Simulation summary

* HfZr5Ru4 (P4/mmm): r²SCAN cell volume 183.4 Å³, number of formula units Z 1, volume per atom 18.34 Å³
* Ta3NbHf2C6 (P3m1): HSE06 unit cell volume (12 atoms) 137.4 Å³, volume per atom 11.45 Å³
* K2AuBr4 (P4/mmm): HSE06 unit cell volume 248.7 Å³, number of atoms in the cell 7
* hexagonal Ni2In: mBEEF conventional cell volume 81.44 Å³, number of formula units Z 2, volume per atom 13.57 Å³